First-principles data

HSE06 predicts that Ge on Si's site in amorphous Si3N4 (remark: this method missed its lab check in oxides; a learned potential made the glass; only 2 of 6 sites gave a value) has a standard deviation of the vertical -2 → -1 trap level above the valence band edge, taken over sites of 0.20 eV.
HSE06 predicts that holes trapped by the film itself in amorphous Nb2O5 (remark: this method missed its lab check; a learned potential made the glass; only 2 of 6 sites gave a value) has a standard deviation of the vertical +1 → +2 trap level above the valence band edge, taken over sites of 0.04 eV.